First-principles data

orthorhombic BiLa4NTe (No. 63) by r2SCAN+rVV10 -> mean La Bader volume 25.8 Å3, mean Bi Bader volume 45.7 Å3, mean N Bader volume 14.8 Å3, mean Te Bader volume 42.0 Å3